Simulation summary

| Compound | Symmetry | Theory | Remark | Result |
|---|---|---|---|---|
| tetragonal K<sub>4</sub>PdSn<sub>4</sub> | P4<sub>2</sub>/nmc, tetragonal | DFT (PBE) | - | cell volume (Z = 2) 669.6 Å³; volume per atom 37.20 Å³ |
| orthorhombic SrPdPb<sub>3</sub> | Fmm2, orthorhombic | DFT (PBEsol) | - | cell volume 570.5 Å³; number of atoms in the cell 20; volume per atom 28.53 Å³ |
| trigonal Mg<sub>3</sub>CdZn<sub>2</sub>O<sub>6</sub> | P3m1, trigonal | DFT (PBEsol) | - | cell volume 150.0 Å³; number of atoms in the cell 12; volume per atom 12.50 Å³ |
| rhombohedral CaHOF | R3m, rhombohedral | vdW-DF3-opt2 | - | cell volume (hexagonal axes) 162.5 Å³; number of atoms in the cell 12; volume per atom 13.54 Å³ |
| Sr2ZrTiO6 | Pmm2 | vdW-DF-C09 | - | cell volume (10 atoms) 130.9 Å³ |
| trigonal Na<sub>2</sub>TiF<sub>6</sub> | P-31m, trigonal | HSE06 hybrid DFT | - | cell volume (Z = 1) 117.6 Å³ |
| monoclinic Al<sub>2</sub>PAs | Cm, monoclinic | DFT (PBEsol) | - | cell volume 346.4 Å³; number of formula units Z 4 |
| rhombohedral NiCu<sub>6</sub> | R-3, rhombohedral | PET-OMat-S (machine-learned potential) | - | cell volume (hexagonal axes, 21 atoms) 243.7 Å³ |
| orthorhombic Cs<sub>2</sub>SeS<sub>2</sub> | Cmc2<sub>1</sub>, orthorhombic | DFT (PBEsol) | - | cell volume (Z = 4) 666.9 Å³ |
| trigonal SrCu<sub>3</sub> | P-3, trigonal | r2SCAN meta-GGA | - | cell volume 176.9 Å³; number of atoms in the cell 8 |
| monoclinic MgHgS<sub>2</sub> | Cm, monoclinic | r2SCAN meta-GGA | - | cell volume 387.8 Å³; number of atoms in the cell 16 |
| rutile-type ZrO2 | P42/mnm | r2SCAN meta-GGA | - | cell volume 77.23 Å³; number of formula units Z 2 |
| orthorhombic CoF<sub>3</sub> | C222<sub>1</sub>, orthorhombic | r2SCANh | - | cell volume 179.5 Å³; number of atoms in the cell 16; volume per atom 11.22 Å³ |
| orthorhombic Sr<sub>2</sub>HfSe<sub>4</sub> | Pbam, orthorhombic | r2SCAN meta-GGA | - | cell volume 397.0 Å³; number of atoms in the cell 14 |
| CsPt₉CuSiAs₂ | Pmma | r2SCAN meta-GGA | - | cell volume (28 atoms) 512.7 Å³ |
| Heusler TiNi<sub>2</sub>Sn | - | MS2 | - | cell volume 220.5 Å³; number of formula units Z 4 |
| Fe3TlCd2 | P4/mmm | SevenNet-l3i5 (machine-learned potential) | - | cell volume 98.69 Å³; number of atoms in the cell 6 |
| hexagonal HfTi<sub>2</sub>C<sub>2</sub> | P6<sub>3</sub>/mmc, hexagonal | DFT (PBEsol) | - | cell volume (10 atoms) 131.4 Å³ |
| rhombohedral CoSnO<sub>3</sub> | R-3, rhombohedral | rev-vdW-DF2 | not the ground state | cell volume (hexagonal axes) 343.5 Å³; number of atoms in the cell 30 |
| cubic MoAu<sub>3</sub> | Fm-3m, cubic | DFT-LDA | not the ground state | cell volume (16 atoms) 259.9 Å³; volume per atom 16.24 Å³ |
| orthorhombic MgHf<sub>3</sub>Ir<sub>2</sub>NiIn<sub>2</sub> | Amm2, orthorhombic | DFT (PBEsol) | - | cell volume 316.9 Å³; number of atoms in the cell 18; volume per atom 17.61 Å³ |
| TiNbIr6 | P4/mmm | OFR2 | - | cell volume 115.5 Å³; number of atoms in the cell 8 |
| cubic VAuNi<sub>4</sub> | F-43m, cubic | r2SCAN meta-GGA | - | cell volume 286.1 Å³; number of atoms in the cell 24 |
| tetragonal NbPdZn<sub>2</sub> | P4mm, tetragonal | r2SCAN meta-GGA | - | cell volume (80 atoms) 1198 Å³; volume per atom 14.98 Å³ |
| K4MgP14 | C2/c | r2SCAN meta-GGA | - | cell volume 2081 Å³; number of formula units Z 4; volume per atom 27.38 Å³ |
| rhombohedral CdTl<sub>4</sub>Sb<sub>4</sub>Te | R3m, rhombohedral | DFT (PBEsol) | - | cell volume (hexagonal axes, 30 atoms) 1091 Å³ |
| InSbO4 | I41md | r2SCAN meta-GGA | - | cell volume (Z = 4) 294.5 Å³ |
| monoclinic SiGeO<sub>4</sub> | P2<sub>1</sub>/c, monoclinic | MACE-MPA-0+D3(BJ) (machine-learned potential) | - | cell volume (12 atoms) 97.46 Å³ |
| orthorhombic Sc<sub>3</sub>SiSe<sub>2</sub> | Immm, orthorhombic | PET-OMat-S (machine-learned potential) | - | cell volume 247.3 Å³; number of atoms in the cell 12 |
| monoclinic LiLu<sub>2</sub>BiO<sub>6</sub> | P2<sub>1</sub>/c, monoclinic | r2SCAN meta-GGA | - | cell volume 250.4 Å³; number of formula units Z 2 |
| MgV2O6 | P-31m | vdW-DF3-opt1 | - | cell volume 90.21 Å³; number of formula units Z 1 |
| hexagonal Ba<sub>2</sub>Zn<sub>3</sub>Si | P-6m2, hexagonal | optPBE-vdW | - | cell volume (Z = 1) 170.3 Å³; volume per atom 28.39 Å³ |